## Pd6La2Si3 in P-62m
r2SCAN meta-GGA results
energy above the convex hull: 57 meV per atom
E_coh: 5.08 eV/atom
total density of states (TDOS) at E_F: 0.58 per eV per atom
Sommerfeld constant without mass enhancement: 15.1 mJ/(mol K²)
D_calc: 8.07 g/cc

## La6As2PSe3 in C2/m
r2SCAN+rVV10 results
energy above the convex hull: 0.0 meV per atom
E_coh: 5.71 eV/atom
total density of states (TDOS) at E_F: 0.39 per eV per atom
Sommerfeld constant without mass enhancement: 11.2 mJ/(mol K²)
D_calc: 6.08 g/cc

## Rh2Zr6Sc in C2/m
r2SCAN meta-GGA results
energy above the convex hull: 52 meV per atom
E_coh: 5.83 eV/atom
total density of states (TDOS) at E_F: 0.93 per eV per atom
Sommerfeld constant without mass enhancement: 19.62 mJ/(mol K²)
D_calc: 7.15 g/cc

## CrTi2 in I4/mmm
PBEsol+DMFT results
electronic heat capacity coefficient: 15.375 mJ/(mol K²)

## Mg2MnRhAs2 in Ibam
r2SCAN meta-GGA results
energy above the convex hull: 74 meV per atom
E_coh: 3.56 eV/atom
total density of states (TDOS) at E_F: 0.51 per eV per atom
Sommerfeld constant without mass enhancement: 7.26 mJ/(mol K²)
D_calc: 5.79 g/cc

## RhNiSr in Imma
r2SCAN meta-GGA results
energy above the convex hull: 36 meV per atom
E_coh: 4.10 eV/atom
total density of states (TDOS) at E_F: 0.62 per eV per atom
Sommerfeld constant without mass enhancement: 4.38 mJ/(mol K²)
D_calc: 7.76 g/cc

## Si2BP in I-42d
a learned potential, harmonic, at constant volume, without any electrons' part, on a structure that the potential relaxed and DFT didn't results
MLIP harmonic C_V(298 K): 69.2 J/(mol K)

## Ta2Ga3 in C2/m
r2SCAN meta-GGA results
energy above the convex hull: 98 meV per atom
E_coh: 5.07 eV/atom
total density of states (TDOS) at E_F: 0.38 per eV per atom
Sommerfeld constant without mass enhancement: 4.50 mJ/(mol K²)
D_calc: 11.66 g/cc
formation energy per atom including spin-orbit coupling: -0.186 eV/atom

## Cm2PN4 in Pnma
r2SCAN meta-GGA results
energy above the convex hull: 0.0 meV per atom
E_coh: 5.52 eV/atom
total density of states (TDOS) at E_F: 0.31 per eV per atom
Sommerfeld constant without mass enhancement: 0.89 ×10⁻⁴ k_B/K per atom
D_calc: 10.78 g/cc
total magnetic moment: 13 μB per formula unit

## VNbN2 in Pmm2, 3 + 3 superlattice
PBEsol+DMFT results
electronic heat capacity coefficient: 1.912 mJ/(mol K²)

## Mg3CdTe4 in P-4m2
r2SCAN+rVV10 results
phonon entropy S_ph(50 K): 61.6 J/(mol K)
phonon entropy S_ph(100 K): 137.6 J/(mol K)
phonon entropy S_ph(200 K): 248.0 J/(mol K)
phonon entropy S_ph(298 K): 321.6 J/(mol K)
phonon entropy S_ph(600 K): 457.6 J/(mol K)
phonon entropy S_ph(1000 K): 558.4 J/(mol K)

## CaLaO4 in Cm
r2SCAN meta-GGA results
constant-volume heat capacity at 50 K: 25.8 J/(mol K)
constant-volume heat capacity at 100 K: 66.0 J/(mol K)
constant-volume heat capacity at 200 K: 109.2 J/(mol K)
constant-volume heat capacity at 298 K: 125.4 J/(mol K)
constant-volume heat capacity at 600 K: 141.6 J/(mol K)
constant-volume heat capacity at 1000 K: 146.4 J/(mol K)

## Ga2BAs3 in P3m1
PET-OMAD-S (machine-learned potential) results
softest optical mode frequency at q = 0 (negative if unstable): 54.06 cm⁻¹
average linear thermal expansion coefficient at 300 K: 6.335 ×10⁻⁶ K⁻¹
basal-plane linear expansion coefficient α_⊥ at 300 K: 6.362 ×10⁻⁶ K⁻¹
linear thermal expansion coefficient parallel to the c axis at 300 K: 6.281 ×10⁻⁶ K⁻¹
average Grüneisen parameter at 300 K: 0.810
heat capacity at 300 K under constant pressure: 132.66 J/(mol K)

## Au3PtZr2 in P4mm
r2SCAN meta-GGA results
energy above the convex hull: 0.0 meV per atom
E_coh: 5.37 eV/atom
total density of states (TDOS) at E_F: 0.33 per eV per atom
Sommerfeld constant without mass enhancement: 4.74 mJ/(mol K²)
D_calc: 14.58 g/cc
formation energy per atom including spin-orbit coupling: -0.827 eV/atom

## NiZr4S8 in C2/m, (100)-oriented surface, 4.2 Å film
PBEsol+DMFT results
electronic heat capacity coefficient: 16.55 mJ/(mol K²)

## InNiFe2N in P4/mmm
r2SCAN meta-GGA results
energy above the convex hull: 88 meV per atom
E_coh: 4.30 eV/atom
total density of states (TDOS) at E_F: 0.21 per eV per atom
Sommerfeld constant without mass enhancement: 2.50 mJ/(mol K²)
D_calc: 8.42 g/cc

## La2CuIn in Fm-3m
r2SCAN meta-GGA results
energy above the convex hull: 109 meV per atom
E_coh: 3.86 eV/atom
total density of states (TDOS) at E_F: 0.88 per eV per atom
Sommerfeld constant without mass enhancement: 8.32 mJ/(mol K²)
D_calc: 6.67 g/cc

## NiCo4Rh3 in Pm, +6.75% shear strain between [100] and [010]
PBEsol+DMFT results
electronic heat capacity coefficient: 82.00 mJ/(mol K²)

## Zr3Ni8In in R3m
r2SCAN meta-GGA results
energy above the convex hull: 32 meV per atom
E_coh: 5.13 eV/atom
total density of states (TDOS) at E_F: 0.69 per eV per atom
Sommerfeld constant without mass enhancement: 19.4 mJ/(mol K²)
D_calc: 8.71 g/cc

## PtPu2 in Pnma
r2SCAN meta-GGA results
E_coh: 4.79 eV/atom
total density of states (TDOS) at E_F: 1.46 per eV per atom
Sommerfeld constant without mass enhancement: 10.32 mJ/(mol K²)
D_calc: 14.84 g/cc
formation energy per atom including spin-orbit coupling: -0.681 eV/atom

## SnCu2Se2S in Cmc2_1
r2SCAN meta-GGA results
energy above the convex hull: 40 meV per atom
E_coh: 3.52 eV/atom
total density of states (TDOS) at E_F: 0.006 per eV per atom
Sommerfeld constant without mass enhancement: 0.078 mJ/(mol K²)
D_calc: 5.44 g/cc
formation energy per atom including spin-orbit coupling: -0.344 eV/atom

## Pa3Sc3LiS8 in R-3m
r2SCAN meta-GGA results
energy above the convex hull: 34 meV per atom
E_coh: 5.71 eV/atom
total density of states (TDOS) at E_F: 0.23 per eV per atom
Sommerfeld constant without mass enhancement: 8.2 mJ/(mol K²)
D_calc: 5.90 g/cc
formation energy per atom including spin-orbit coupling: -1.950 eV/atom

## Na2CuZnF8 in Cmmm
r2SCAN meta-GGA results
energy above the convex hull: 48 meV per atom
E_coh: 3.41 eV/atom
total density of states (TDOS) at E_F: 0.40 per eV per atom
Sommerfeld constant without mass enhancement: 11.2 mJ/(mol K²)
D_calc: 3.63 g/cc

## Zr5ZnSb2 in I4/mcm
r2SCAN, harmonic, at constant volume results
isochoric heat capacity at 298 K from r2SCAN harmonic lattice dynamics: 190.4 J/(mol K)